compound, space group, theory, result
Hf2ZrNiPd3As4, Pm, DFT-r2SCAN, "electrons per atom (filled shells, Pd 4d) 9.2; band centre from the Fermi level (filled shells, Pd 4d) -3.79 eV; electrons per atom (filled shells, As 4s) 1.5; band centre from the Fermi level (filled shells, As 4s) -12.15 eV; electrons per atom (filled shells, As 4p) 3.7; band centre from the Fermi level (filled shells, As 4p) -4.26 eV"
Ti3GeO7, P2_1/m, r2SCAN+U, "electrons per atom (filled shells, Ti 3d) 1.9; band centre from the valence band top (filled shells, Ti 3d) -4.11 eV; electrons per atom (filled shells, Ge 4s) 1.7; band centre from the valence band top (filled shells, Ge 4s) -4.61 eV; electrons per atom (filled shells, Ge 4p) 1.1; band centre from the valence band top (filled shells, Ge 4p) -3.32 eV"
ZnCdGe2P4, I-4, DFT-r2SCAN, "electrons per atom (filled shells, Ge 4p) 2.4; electrons per atom (filled shells, P 3p) 4.0; band centre from the valence band top (filled shells, P 3p) -2.97 eV"
cesium arsenide (Cs3As2), C2/c, r2SCAN+rVV10, "electrons per atom (filled shells, Cs 5p) 5.9; band centre from the Fermi level (filled shells, Cs 5p) -10.00 eV; electrons per atom (filled shells, As 4s) 1.7; band centre from the Fermi level (filled shells, As 4s) -10.01 eV; electrons per atom (filled shells, As 4p) 4.2; band centre from the Fermi level (filled shells, As 4p) -1.82 eV"
Ti3Cr3Fe2Li4O16, P1, r2SCAN+U, "electrons per atom (filled shells, Fe 3d) 5.6; band centre from the valence band top (filled shells, Fe 3d) -6.27 eV; electrons per atom (filled shells, Cr 3d) 4.0; band centre from the valence band top (filled shells, Cr 3d) -2.56 eV; electrons per atom (filled shells, Ti 3d) 1.9; band centre from the valence band top (filled shells, Ti 3d) -4.16 eV"
La-Au-Al compound La2Au3Al, Pmm2, DFT-r2SCAN, "electrons per atom (filled shells, Al 3p) 2.3; band centre from the Fermi level (filled shells, Al 3p) -2.29 eV"
AgCd2GaSe4, Cm, r2SCAN+rVV10, "electrons per atom (filled shells, Ag 4d) 9.8; band centre from the valence band top (filled shells, Ag 4d) -3.34 eV; electrons per atom (filled shells, Cd 4d) 10; band centre from the valence band top (filled shells, Cd 4d) -8.53 eV; electrons per atom (filled shells, Ga 4s) 1.1; band centre from the valence band top (filled shells, Ga 4s) -7.68 eV"
PuZrB4, P6/mmm, DFT-r2SCAN, "electrons per atom (filled shells, Pu 6d) 2.3; band centre from the Fermi level (filled shells, Pu 6d) -3.52 eV; electrons per atom (filled shells, Pu 5f) 5.1; band centre from the Fermi level (filled shells, Pu 5f) -1.31 eV; electrons per atom (filled shells, Zr 4d) 2.9; band centre from the Fermi level (filled shells, Zr 4d) -3.08 eV"
BaGaO4B, Pccn, DFT-r2SCAN, "electrons per atom (filled shells, Ba 5p) 5.9; band centre from the valence band top (filled shells, Ba 5p) -10.00 eV; electrons per atom (filled shells, Ga 4s) 0.5; band centre from the valence band top (filled shells, Ga 4s) -5.54 eV; electrons per atom (filled shells, Ga 4p) 0.8; band centre from the valence band top (filled shells, Ga 4p) -3.28 eV"
In4Sn2Bi, R-3m, DFT-r2SCAN, "electrons per atom (filled shells, Sn 5p) 2.2; band centre from the Fermi level (filled shells, Sn 5p) -3.18 eV; electrons per atom (filled shells, Bi 6s) 1.9; band centre from the Fermi level (filled shells, Bi 6s) -10.79 eV; electrons per atom (filled shells, Bi 6p) 3.0; band centre from the Fermi level (filled shells, Bi 6p) -2.91 eV"
C24H14, P2_1/c, r2SCAN+rVV10, "electrons per atom (filled shells, C 2p) 3.0; band centre from the valence band top (filled shells, C 2p) -6.27 eV; electrons per atom (filled shells, H 1s) 0.7; band centre from the valence band top (filled shells, H 1s) -6.76 eV"
Cd2OBrF, C2/m, DFT-r2SCAN, "electrons per atom (filled shells, F 2p) 5.8; band centre from the valence band top (filled shells, F 2p) -3.62 eV"